Calculated properties

HfCoRuIn in F-43m
functional: r2SCAN
mean Bader atomic volume of hafnium: 13.1 Å3
mean Bader atomic volume of cobalt: 14.7 Å3
mean Bader atomic volume of ruthenium: 19.7 Å3
mean Bader atomic volume of indium: 16.0 Å3

Y3Cu2CmO8 in P4mm
functional: r2SCAN+U
mean Bader atomic volume of yttrium: 12.2 Å3
mean Bader atomic volume of copper: 11.3 Å3
average QTAIM atomic volume of Cm: 16.4 Å3
mean Bader atomic volume of oxygen: 12.5 Å3